Calculations on triclinic SrCr2P4O14(001) surface [P-1, #2] (terminated by half a layer of SrCr, with O beneath, from the bulk band edges) with HSE06 yield an E_vac − E_VBM of 5.57 eV.
Calculations on the (110) surface of CrTiWO6 [P42nm] (ending in 3 O over Cr2Ti2W2O6, from the bulk band edges) with r2SCAN+U yield an E_vac − E_VBM of 6.18 eV.
Calculations on orthorhombic ZrCa2S4(100) surface [Pbam, #55] (S-terminated, with S and Ca beneath, from the bulk band edges) with r2SCAN yield an E_vac − E_VBM of 5.74 eV.
With r2SCAN, we obtain for the (010) surface of RbF [Cmcm] an E_vac − E_VBM of 5.94 eV.
Calculations on orthorhombic AuLi3S2(121) surface [Ibam, #72] (terminated by half a layer of Au, with Li beneath, from the bulk band edges) with HSE06 yield an E_vac − E_VBM of 4.94 eV.
With r2SCAN+rVV10, we obtain for the (21-34) surface of Ca3MoO6 [R-3] an E_vac − E_VBM of 4.57 eV.
Calculations on the (11-20) surface of CsPbTlCl6 [P312] (14.4 Å film) with HSE06 yield an E_vac − E_VBM of 7.62 eV.
With r2SCAN+rVV10, we obtain for hexagonal SnAgLa3Se7(10-10) surface [P63, #173] an E_vac − E_VBM of 5.57 eV.
Calculations on the (20-1) surface of Cu10Hg3Zn2Sn5S20 [C2] (ending in CuS (out of CuS2) over Sn, CuS2 and Hg, from the bulk band edges) with HSE06 yield an E_vac − E_VBM of 5.73 eV.
With HSE06, we obtain for triclinic Cu3Cr4P6O24(010) surface [P-1, #2] (O-terminated, with CrO2 beneath, from the bulk band edges) an E_vac − E_VBM of 7.95 eV.
With r2SCAN, we obtain for orthorhombic Nb2MgO4(010) surface [Pbcm, #57] (terminated by half a layer of Mg, with 2 O beneath, from the bulk band edges) an E_vac − E_VBM of 2.90 eV.
With r2SCAN, we obtain for skutterudite Rh2Ge3Se3(11-20) surface (Se-terminated, with Ge beneath, from the bulk band edges) an E_vac − E_VBM of 4.77 eV.
Calculations on a thin (10-10)-oriented layer of Cd2MgS3 (~10 Å thick ({211} of the parent cubic lattice)) with HSE06 yield an E_vac − E_VBM of 5.59 eV.
Calculations on the (011) surface of Pb(AsF6)F [P-1] (ending in PbF over F, from the bulk band edges) with HSE06 yield an E_vac − E_VBM of 8.93 eV.
With HSE06, we obtain for tetragonal Mn2Rb3Cl7(112) surface [I4/mmm, #139] (terminated by half a layer of Cl, with Cl, Rb, half a layer of Cl and Mn beneath, from the bulk band edges) an E_vac − E_VBM of 7.54 eV.
With HSE06, we obtain for tetragonal InCuSiTe4(001) surface [I-4, #82] (terminated by half a layer of Te, with CuIn beneath, from the bulk band edges) an E_vac − E_VBM of 4.97 eV.
With r2SCAN, we obtain for alpha-V2Zn3O8(130) surface an E_vac − E_VBM of 7.93 eV.
With HSE06, we obtain for half-Heusler BiCoZr(111) surface (Zr-terminated, with Co beneath, from the bulk band edges) an E_vac − E_VBM of 3.94 eV.
With r2SCAN, we obtain for monoclinic CsCN3O6(001) surface [P21/c, #14] (terminated by O (out of NO), with N (out of NO), O, NO, O, CsC, O, N, 2 O, N, O, CsC, O, NO, O, NO, NO and O beneath, from the bulk band edges) an E_vac − E_VBM of 7.03 eV.
Calculations on tetragonal Y2VO8P(110) surface [I-4m2, #119] (terminated by 2 O, with YV beneath, from the bulk band edges) with r2SCAN yield an E_vac − E_VBM of 8.09 eV.
With HSE06, we obtain for the (10-10) surface of SnSiGe2 [P-3m1] (7.1 Å film, hydrogen-capped) an E_vac − E_VBM of 4.80 eV.
Calculations on trigonal KLaFeC6N6(10-12) surface [P-31c, #163] (N-terminated, with N (out of C2N), 2 C (out of C2N) and N beneath, from the bulk band edges) with HSE06 yield an E_vac − E_VBM of 6.75 eV.
With HSE06, we obtain for the (100) surface of LiGaCl4 [P21/c] (ending in Cl over Li, from the bulk band edges) an E_vac − E_VBM of 8.80 eV.
With r2SCAN, we obtain for monoclinic Al2GaCu3Se6(11-2) surface [C2, #5] (terminated by 3 Cu, with 3 Se, 3 Cu, 3 Se and 3 Al beneath, from the bulk band edges) an E_vac − E_VBM of 5.13 eV.